DFT results

La₄Ir₈P₇ (space group P2₁/m, No. 11) was studied in r2SCAN, where its calculated band gap equals 0.00 eV.